{"formula": "C10H14O4Pt", "sg": "P-1", "xc": "rVV10", "lowest optical phonon at the zone centre (negative if imaginary) [cm⁻¹]": 60.62}
{"formula": "BaMgAg2Ga", "sg": "Imm2", "xc": "DFT-r2SCAN", "absorption of a small sphere in water (400 to 700 nm) [μm²/μm³]": 25, "absorption of a small sphere in water (700 to 1350 nm) [μm²/μm³]": 4.2}
{"formula": "Na3VCl6", "sg": "C2", "xc": "r2SCAN+U+rVV10", "Curie Weiss temperature [K]": -0.56}
{"formula": "Pu2AcCs3Te6", "sg": "C2/m, monoclinic", "xc": "r2SCAN+rVV10", "mean Bader basin volume (Cs) [Å³]": 41.2, "mean Bader basin volume (Ac) [Å³]": 27.7, "mean Bader basin volume (Pu) [Å³]": 24.0, "mean Bader basin volume (Te) [Å³]": 51.5}
{"formula": "Zn2SrBaF8", "sg": "I-4, tetragonal", "case": "electrons in the conduction band", "xc": "r2SCAN + spin-orbit coupling", "Seebeck coefficient at 300 K (doping 1e+18 per cm³) [μV/K]": -419, "Seebeck coefficient at 300 K (doping 1e+19 per cm³) [μV/K]": -227, "Seebeck coefficient at 300 K (doping 1e+20 per cm³) [μV/K]": -76}
{"formula": "In2ZnHf6", "sg": "P-62m, hexagonal", "xc": "DFT-r2SCAN", "electrons per atom (filled shells, Hf 5d)": 3.1, "band centre from the Fermi level (filled shells, Hf 5d) [eV]": -1.48, "electrons per atom (filled shells, Zn 3d)": 9.9, "band centre from the Fermi level (filled shells, Zn 3d) [eV]": -7.43, "electrons per atom (filled shells, In 5s)": 1.1, "band centre from the Fermi level (filled shells, In 5s) [eV]": -6.12}
{"formula": "V4Mn3NdO12", "sg": "R-3, rhombohedral", "xc": "r2SCAN+U", "mean Bader charge (Nd) [e]": 2.19, "mean Bader charge (Mn) [e]": 1.73, "mean Bader charge (V) [e]": 2.00, "mean Bader charge (O) [e]": -1.28}
{"formula": "BeSiP2", "sg": "I-42d, tetragonal", "case": "silicon-on-phosphorus antisite, growth conditions most conducive to defect formation", "xc": "r2SCAN with HSE06 band edges", "formation energy with Fermi level in mid gap [eV]": 1.41}
{"formula": "InRuLa", "sg": "P-62m, hexagonal", "xc": "vdW-DF-cx", "calculated band gap [eV]": 0.00}
{"formula": "Ca4FeAl5Si6O26H2", "sg": "Pm, monoclinic", "xc": "r2SCAN+U, with HSE06's ε∞", "highest vibration at Γ, with the longitudinal shift [cm⁻¹]": 3515}
{"formula": "CsTl2TiI6", "sg": "P1", "xc": "r2SCAN+U+rVV10", "Curie temperature [K]": 1.8, "mean field temperature [K]": 2.5, "Curie Weiss temperature [K]": 2.5, "magnon bandwidth [meV]": 1.9}
{"formula": "CaAlSiO4(OH)", "sg": "P212121", "case": "at 300 K", "xc": "DFT-r2SCAN", "lattice thermal conductivity [W/(m K)]": 8.1, "isotopically pure lattice thermal conductivity [W/(m K)]": 8.2, "lattice thermal conductivity in 100 nm grains [W/(m K)]": 5.5, "lattice thermal diffusivity [mm²/s]": 3.1, "isochoric heat capacity [MJ/(m³ K)]": 2.63, "heat capacity weighted anharmonic linewidth percent of frequency": 1.2}